{"compound": "2D heterostructure ZrSe₂/HfNBr", "method": "r2SCAN+rVV10 with HSE06 band edges", "conduction band offset ΔE_c (positive if lower in HfNBr) [eV]": -0.898}
{"compound": "2D heterostructure ZrSeS/HfS₃", "method": "r2SCAN+rVV10 with HSE06 band edges", "conduction band offset ΔE_c (positive if lower in HfS₃) [eV]": -0.222}
{"compound": "2D heterostructure TiNBr/MoSi₂N₄", "method": "r2SCAN+rVV10 with HSE06 band edges", "remark": "unreliable, as it has next to no gap", "conduction band offset ΔE_c (positive if lower in MoSi₂N₄) [eV]": -1.61}
{"compound": "2D heterostructure MoSSe/antimonene", "method": "r2SCAN+rVV10 with HSE06 band edges", "conduction band offset ΔE_c (positive if lower in antimonene) [eV]": -0.224}
{"compound": "2D heterostructure MoSSe/PdSe₂", "method": "r2SCAN+rVV10 with HSE06 band edges", "conduction band offset ΔE_c (positive if lower in PdSe₂) [eV]": 0.049}
{"compound": "antimonene on PtS2", "method": "r2SCAN+rVV10 with HSE06 band edges", "conduction band offset ΔE_c (positive if lower in PtS₂) [eV]": 0.685}
{"compound": "2D heterostructure PtS₂/SnS₂", "method": "r2SCAN+rVV10 with HSE06 band edges", "conduction band offset ΔE_c (positive if lower in SnS₂) [eV]": 0.667}
{"compound": "2D heterostructure CdI₂/GeSe", "method": "r2SCAN+rVV10 with HSE06 band edges", "conduction band offset ΔE_c (positive if lower in GeSe) [eV]": -0.392}